Calculated properties

Ta2Ru [P4/mmm]
functional: GGA-PBEsol
volume of the conventional unit cell: 97.13 Å³
number of atoms in the cell: 6
volume per atom: 16.19 Å³